DFT results

With r2SCAN, we obtain for a self-trapped electron polaron in cubic hafnium tungstate a self-trapping energy EST of 0.66 eV, a trap level below the conduction band edge of 1.77 eV, a lattice distortion energy of 1.11 eV and a hopping barrier of 0.32 eV.